Calculated properties

PBEsol predicts that tetragonal indium aluminum nitride (In₂AlN₃) (I4/mmm, No. 139) has a cell volume V (Z = 2) of 135.9 Å³.

r2SCAN gives VO(OH) (Pmn21) a unit cell volume (Z = 2) of 65.28 Å³.